DFT results

crystal & symmetry & theory & remark & net moment [μB/atom] \\
\hline
Cu$_{3}$SnO$_{4}$ & #8 & DFT (r2SCAN) & - & 0.1 \\
CoAlNO & #26 & DFT (LDA) & not the ground state & 0.7 \\
LaCe$_{2}$UO$_{8}$ & #47 & r2SCAN+U & - & 0.0 \\
Hf$_{4}$Mn$_{3}$Ru & #123 & DFT (r2SCAN) & - & 0.3 \\
CuNiFeKrS$_{4}$ & #1 & r2SCAN+rVV10 & the magnetic order is undecided & 0.1 \\
Mn$_{2}$Bi$_{3}$ & #167 & DFT (r2SCAN) & - & 1.4 \\
VTiNbS$_{6}$ & #8 & TM & - & 0.2 \\
MoZnSn4 & I4/mcm & DFT (r2SCAN) & - & 0.1 \\
NaMnCrCl$_{6}$ & #163 & r2SCAN+U & - & 0.9 \\
Ti2Co3Al & P4/mmm & DFT (r2SCAN) & - & 0.4 \\
AgCrSnCl$_{6}$ & #149 & r2SCAN+U+rVV10 & - & 0.0 \\
ScSbSe$_{2}$ & #6 & r2SCAN+rVV10 & - & 0.0 \\